Calculated properties

r²SCAN+rVV10 gives C$_{26}$H$_{36}$Br$_2$N$_4$O$_6$ in P-1, no. 2 a density of states effective mass for electrons of 3.3 mₑ, a CB effective density of states at room temperature of 1.5e+20 cm^-3, an energy separation to the next conduction band of 0.28 eV, an effective mass of holes of 26 mₑ, a density-of-states mass m$_d$* for holes of 13 mₑ and an effective density of states in the valence band at room temperature of 1.1e+21 cm^-3.
r²SCAN+rVV10 predicts that Sr$_2$AlSiP in P2$_1$/m, no. 11 has a density of states effective mass for electrons of 1.7 mₑ, a CB effective density of states at room temperature of 5.4e+19 cm^-3, an energy separation to the next conduction band of 0.00 eV, an effective mass of holes of 0.32 mₑ, a density-of-states mass m$_d$* for holes of 0.57 mₑ and an effective density of states in the valence band at room temperature of 1.1e+19 cm^-3.
r²SCAN+rVV10 gives NaBaSb in P-62m, no. 189 a density of states effective mass for electrons of 0.46 mₑ, a CB effective density of states at room temperature of 7.8e+18 cm^-3, an energy separation to the next conduction band of 0.47 eV, an effective mass of holes of 0.36 mₑ, a density-of-states mass m$_d$* for holes of 0.46 mₑ and an effective density of states in the valence band at room temperature of 7.9e+18 cm^-3.
r²SCAN+rVV10 gives C10H14O2 in Cc a density of states effective mass for electrons of 14 mₑ, a CB effective density of states at room temperature of 1.3e+21 cm^-3, an energy separation to the next conduction band of 0.01 eV, an effective mass of holes of 6.4 mₑ, a density-of-states mass m$_d$* for holes of 8.3 mₑ and an effective density of states in the valence band at room temperature of 5.9e+20 cm^-3.
r2SCAN predicts that Rb$_2$CmTe$_3$O$_{12}$ in C2/m, no. 12 has a density of states effective mass for electrons of 8.0 mₑ, a CB effective density of states at room temperature of 5.7e+20 cm^-3, an energy difference from the first conduction band to the next with the same spin of 1.34 eV, an effective mass of holes of 17 mₑ, a density-of-states mass m$_d$* for holes of 11 mₑ and an effective density of states in the valence band at room temperature of 9.4e+20 cm^-3.
r²SCAN+rVV10 gives K$_2$MgHfTe$_4$ in P2/m, no. 10 a density of states effective mass for electrons of 1.6 mₑ, a CB effective density of states at room temperature of 4.9e+19 cm^-3, an energy separation to the next conduction band of 0.94 eV, an effective mass of holes of 0.55 mₑ, a density-of-states mass m$_d$* for holes of 1.3 mₑ and an effective density of states in the valence band at room temperature of 3.6e+19 cm^-3.
r²SCAN+rVV10 predicts that C$_{15}$H$_{16}$N$_2$O$_3$S in P-1, no. 2 has a density of states effective mass for electrons of 13 mₑ, a CB effective density of states at room temperature of 1.2e+21 cm^-3, an energy separation to the next conduction band of 0.00 eV, an effective mass of holes of 35 mₑ, a density-of-states mass m$_d$* for holes of 13 mₑ and an effective density of states in the valence band at room temperature of 1.2e+21 cm^-3.
r²SCAN+U+rVV10 gives CrF$_5$ in P2$_1$2$_1$2$_1$, no. 19 a density of states effective mass for electrons of 25 mₑ, a CB effective density of states at room temperature of 3.2e+21 cm^-3, an energy difference from the first conduction band to the next with the same spin of 0.00 eV, an effective mass of holes of 25 mₑ, a density-of-states mass m$_d$* for holes of 20 mₑ and an effective density of states in the valence band at room temperature of 2.2e+21 cm^-3.
r²SCAN+U predicts that ZnMnO$_2$ in I-42d, no. 122 has a density of states effective mass for electrons of 0.28 mₑ, a CB effective density of states at room temperature of 3.6e+18 cm^-3, an energy difference from the first conduction band to the next with the same spin of 3.51 eV, an effective mass of holes of 4.5 mₑ, a density-of-states mass m$_d$* for holes of 12 mₑ and an effective density of states in the valence band at room temperature of 1e+21 cm^-3.
r²SCAN+U predicts that orthorhombic Pr$_2$NiO$_4$ in Cmce, no. 64 has a density of states effective mass for electrons of 1.2 mₑ, a CB effective density of states at room temperature of 3.5e+19 cm^-3, an energy difference from the first conduction band to the next with the same spin of 0.35 eV, an effective mass of holes of 1.1 mₑ, a density-of-states mass m$_d$* for holes of 2.5 mₑ and an effective density of states in the valence band at room temperature of 9.8e+19 cm^-3.
r2SCAN predicts that CaCuO$_2$ in Cmcm, no. 63 has a density of states effective mass for electrons of 8.5 mₑ, a CB effective density of states at room temperature of 6.3e+20 cm^-3, an energy difference from the first conduction band to the next with the same spin of 0.00 eV, an effective mass of holes of 0.88 mₑ, a density-of-states mass m$_d$* for holes of 3.2 mₑ and an effective density of states in the valence band at room temperature of 1.4e+20 cm^-3.
r2SCAN gives CsLiRhF6 in P312 a density of states effective mass for electrons of 17 mₑ, a CB effective density of states at room temperature of 1.8e+21 cm^-3, an energy difference from the first conduction band to the next with the same spin of 2.33 eV, an energy offset to the CBM of the other spin channel of 2.20 eV, an effective mass of holes of 25 mₑ and a density-of-states mass m$_d$* for holes of 11 mₑ.